Task: estimate the DFT (PBE) result for Ga₂InN₂As in I4̄m2.
Answer: cell volume 201.5 Å³ and number of formula units Z 2

Task: estimate the DFT-LDA result for YLuO₃ in P3m1.
Answer: cell volume 61.82 Å³ and number of formula units Z 1

Q: What does revTPSS give for hcp tantalum metal?
A: The cell volume (2 atoms) is 36.37 Å³.

Q: What does DFT (PBEsol) give for ScZrRu3Ni3 in P-4m2?
A: The cell volume (8 atoms) is 109.3 Å³ and the volume per atom is 13.66 Å³.

Q: What does r2SCAN meta-GGA give for Ti2IrGa3 in P63/mmc?
A: The cell volume (12 atoms) is 182.5 Å³.

Task: estimate the DFT (PBEsol) result for AlGaNa₆F₁₂ in R3̄m.
Answer: cell volume (hexagonal axes) 773.9 Å³ and number of atoms in the cell 60

Task: estimate the MACE-MPA-0 (machine-learned potential) result for NiFe₂ in P3̄m1.
Answer: cell volume 35.11 Å³ and number of formula units Z 1

Task: estimate the r2SCAN+rVV10 result for TaRbS₃ in Pnma.
Answer: cell volume 540.6 Å³ and number of atoms in the cell 20

Q: What does DFT-LDA give for AlGa3S4Cl4 in Cm?
A: The cell volume is 530.0 Å³ and the number of atoms in the cell is 24.

Q: What does r2SCANh give for W₇VAlCa₇Sr₁₆O₄₈ in P1?
A: The cell volume (Z = 1) is 1078 Å³ and the volume per atom is 13.47 Å³.

Q: What does r2SCAN meta-GGA give for Zn₂MgBa₈ in C2/m?
A: The cell volume (22 atoms) is 1037 Å³.

Task: estimate the r2SCAN meta-GGA result for Co₅B₁₆ in Pmma.
Answer: cell volume 300.3 Å³, number of atoms in the cell 42 and volume per atom 7.150 Å³

Task: estimate the PET-OMat-S (machine-learned potential) result for AlGaPd₂Cd₄ in P6̄m2.
Answer: cell volume 152.5 Å³ and number of atoms in the cell 8

Q: What does r2SCAN-L give for GePtO₄ in P2/m?
A: The cell volume is 61.85 Å³ and the number of atoms in the cell is 6.

Q: What does DFT-LDA give for Ca₂BaNP in P4/mmm?
A: The cell volume (Z = 1) is 116.0 Å³ and the volume per atom is 23.21 Å³.

Task: estimate the DFT (PBEsol) result for ScLiNa₂F₆ in Fm3̄m.
Answer: cell volume 494.6 Å³ and number of atoms in the cell 40